Computed values

We ran r²SCAN on Li$_{3}$Ta$_{7}$O$_{19}$ in P6$_{3}$/m and found that its hole mass (in the ab plane) is 2.5 m_e and its hole mass (along c) is 12 m_e. We ran a photodiode's simulation (drift-diffusion, with HSE06's gap and carriers and r2SCAN+rVV10's spectrum) on Sr$_{3}$Sn$_{4}$S$_{5}$ in R$\bar{3}$m (wavelength: 980, thickness: 1500, diameter: 20, bias: 2, gap: HSE06, bands: hse06) and found that its photodiode bandwidth is 22.02 GHz, its quantum efficiency at 980 nm is 100 %, its bandwidth-efficiency product is 22.02 GHz and its saturation current density is 1294.3 A/cm². When the (010) surface plane of CdZn$_{4}$Te$_{4}$Se in Imm2 (terminated by Te over Zn and Zn, from the bulk band edges) is calculated with r2SCAN+rVV10, the surface ionization energy is 5.45 eV. When AgAuZn$_{6}$ in R$\bar{3}$ is calculated with r²SCAN, the permittivity at 633 nm (ε1) is -11 and the permittivity at 633 nm (ε2) is 28. We ran r2SCAN+U on NaLa$_{2}$WO$_{6}$ in P2$_{1}$/c and found that its energy above hull is 8 meV/atom and its density is 7.06 g/cm³. We ran r2SCAN+rVV10 on CoBiSb$_{2}$ in Immm and found that its bulk modulus is 90 GPa. When C$_{18}$H$_{15}$ClN$_{2}$ in P$\bar{1}$ is calculated with r2SCAN+rVV10, the electron effective mass is 11.00 m_e. When K3CoF6 (cubic, Fm-3m) is measured, the density is 3.11 g/cm³. We ran r2SCAN+U on potassium hexafluorocobaltate(III) in C2/m and found that its energy above hull is 6 meV/atom and its density is 2.96 g/cm³. We ran r²SCAN on Hf$_{2}$Zr$_{8}$MnSb$_{5}$ in I422 and found that its field gradient Vzz (Hf) is 2.66 ×10²¹ V/m², its field gradient's asymmetry (Hf) is 0.84, its quadrupole coupling size (Hf) is 217 MHz, its highest NQR line (Hf) is 43.0 MHz, its field gradient Vzz (Zr) is -4.55 ×10²¹ V/m² and its field gradient's asymmetry (Zr) is 0.40. We ran PET-OMat-S (machine-learned potential) on Mg$_{6}$AlGe in P4/mmm and found that its formation energy is -0.02 eV/atom. We ran r²SCAN on La2TiIr4Si3 in P-4m2 and found that its elastic constant (C11) is 257 GPa, its elastic constant (C12) is 136 GPa, its elastic constant (C13) is 127 GPa, its elastic constant (C33) is 234 GPa, its elastic constant (C44) is 69.4 GPa and its elastic constant (C66) is 82.0 GPa. We ran r2SCAN+rVV10 on non-crystalline 57.8Ta$_{2}$O$_{5}$–14.7Bi$_{2}$O$_{3}$–27.6SiO$_{2}$ (mol%) (remark: a learned potential made the glass) and found that its electronic dielectric constant is 4.04 and its static dielectric constant is 17.2. We ran PBEsol+DMFT on LaCuTa$_{2}$O$_{7}$Cl in P4/mmm and found that its largest lasting moment of a d shell in the paramagnet is 0.868 μB and its largest instantaneous moment of a d shell is 0.947 μB. When V$_{8}$Fe in I4/mmm is calculated with r²SCAN, the magnetic moment is 0.19 μB/atom. We ran r²SCAN on α-bismuth tetratitanate (for T = 300 K) and found that its lattice thermal conductivity within one 100 nm grain (a) is 2.1 W/(m K), its lattice thermal conductivity within one 100 nm grain (b) is 2.8 W/(m K) and its lattice thermal conductivity within one 100 nm grain (c) is 1.8 W/(m K). We ran r2SCAN + SOC on conduction electrons in RbCdZrF$_{7}$ in Cmcm and found that its Seebeck coefficient at 900 K (doping 1e+18 per cm³) is -577 μV/K, its Seebeck coefficient at 900 K (doping 1e+19 per cm³) is -379 μV/K, its Seebeck coefficient at 900 K (doping 1e+20 per cm³) is -191 μV/K and its Seebeck coefficient at 900 K (doping 1e+21 per cm³) is -47 μV/K. When Sr2Ca2Sb2S in I4/mmm is calculated with r²SCAN, the volume is 33.0 Å³/atom. We ran r2SCAN+rVV10 with HSE06 band edges on Pt(001) on HfSiO4(101) (zircon structure) and found that its electron barrier is 4.29 eV. We ran HSE06 on the (100) surface plane of CaFeSn$_{3}$ in I4mm (film thickness 4.7 Å) and found that its work function is 4.14 eV. When Ba2Ag in R-3m is calculated with PBEsol, the lowest optical phonon at the zone centre (negative if imaginary) is 56.12 cm⁻¹, the resistivity from phonons at 300 K (in the basal plane) is 63.39 μΩ cm, the resistivity from phonons at 300 K (along c) is 59.48 μΩ cm, the electron-phonon coupling constant λ is 0.481 and the electrons' mean free path at 300 K is 3.966 nm. When Y$_{2}$Cu$_{2}$In in Cmmm is calculated with r²SCAN, the nearest neighbours (Cu–Cu) is 2.49 Å, the nearest neighbours (Cu–In) is 2.82 Å and the nearest neighbours (Y–Cu) is 2.94 Å. When Ba2Ag4AuGa3 in P-4m2 is calculated with r²SCAN, the reflectance (450 nm) is 62 %, the reflectance (550 nm) is 65 %, the reflectance (633 nm) is 65 % and the reflectance (650 nm) is 65 %. We ran r2SCAN+rVV10 shifted to the HSE06 gap on C$_{28}$H$_{30}$N$_{4}$O$_{4}$ in P$\bar{1}$ and found that its refractive index at long wavelengths is 1.80, its electronic permittivity is 3.25, its refractive index at 589 nm is 1.87, its birefringence at long wavelengths is 0.402, its birefringence at 589 nm is 0.484 and its Abbe number is 15. When NaCu$_{2}$PSe$_{4}$ in I$\bar{4}$2m is calculated with HLE17, the electron effective mass is 0.30 m_e. When SrPdGa$_{3}$ in I4mm is calculated with r²SCAN, the colour CIELAB (L*) is 87, the colour CIELAB (a*) is -1, the colour CIELAB (b*) is 10 and the colour CIELAB (C*) is 11. When a nitrogen dopant on a sulfur site in Sr$_{2}$Bi$_{2}$O$_{2}$S$_{3}$ in C2/m (lattice site 4i, frac. coords [0.37, 0, 0.29]) is calculated with r2SCAN with HSE06 band edges, the zero phonon line (electron capture at charge 0) is 1.76 eV, the relaxation energy (electron capture at charge 0) is 0.65 eV, the mean phonon energy (electron capture at charge 0) is 35 meV and the emission peak if radiative (electron capture at charge 0) is 1.11 eV. We ran r²SCAN on HoWB4 in Pbam (at 600 K) and found that its median free path (heat carriers) is 90 nm, its median speed (heat carriers) is 3.8 km/s and its median lifetime (heat carriers) is 23 ps. When AuNbS2 in P63/mmc is calculated with r²SCAN, the states at the Fermi level is 0.042 per eV per atom. We ran r²SCAN on TiFe$_{7}$ in Im$\bar{3}$m and found that its log moment slope with log volume is 0.89 and its hydrostatic bulk modulus is 156 GPa. We ran r2SCAN+rVV10 on SnNb$_{2}$O$_{5}$ in P1 and found that its magnetic moment is 0.00 μB/atom. We ran r2SCAN+rVV10 on a random solid solution of Sc$_{0.25}$Ti$_{0.75}$Te in P6$_{3}$/mmc and found that its volume is 23.2 Å³/atom. When TiNb$_{2}$AlB$_{8}$ in P6/mmm is calculated with r²SCAN, the elastic constant (C11) is 628 GPa, the elastic constant (C12) is 83.0 GPa, the elastic constant (C13) is 110 GPa, the elastic constant (C33) is 426 GPa and the elastic constant (C44) is 138 GPa.